Hf3O4H4 in I4/mmm / r2SCAN / cell volume V: 189.4 Å³ / number of formula units Z: 2
InBiO2 in C2/m / MACE-MPA-0 (machine-learned potential) / cell volume V (Z = 2): 137.9 Å³ / volume per atom: 17.24 Å³
PbSi2C3 in P3m1 / PBE / cell volume V (Z = 2): 156.1 Å³
Li5Ta6Se12 in P31m / r2SCAN / cell volume V: 432.6 Å³ / number of formula units Z: 1 / volume per atom: 18.81 Å³
GdGa3O6 in R3 / PBEsol / cell volume V (hexagonal axes): 321.9 Å³ / number of formula units Z: 3
BaLu2ZnO5 in Pnma / r2SCAN / cell volume V: 477.4 Å³ / number of atoms in the cell: 36
Ca2MgAsClI2 in Pm / r2SCAN / cell volume V (Z = 1): 258.7 Å³
Y10OsAl3 in P6_3/mmc / r2SCAN / cell volume V: 772.5 Å³ / number of formula units Z: 2
Hf2Ir2Co2InPb in P-4m2 / PBEsol / cell volume V (Z = 1): 133.3 Å³
Rh6Ir4Pt in C2/m / r2SCAN / cell volume V (Z = 2): 308.7 Å³ / volume per atom: 14.03 Å³
MgAl2 in P-3m1 / PBEsol / cell volume V (Z = 2): 109.0 Å³
CaGeN in P4/nmm / PBEsol / cell volume V (6 atoms): 93.36 Å³
Pd2AuAl in P4/mmm / LDA / cell volume V (4 atoms): 57.68 Å³
LiGe2SiP3 in Pmc21 / r2SCAN / cell volume V: 281.5 Å³ / number of formula units Z: 2
CsLaSn2O6 in P4/mmm / SevenNet-0 (machine-learned potential) / cell volume V: 143.5 Å³ / number of formula units Z: 1
Ru2Co5 in R-3m / PBEsol / cell volume V (hexagonal axes, Z = 3): 240.6 Å³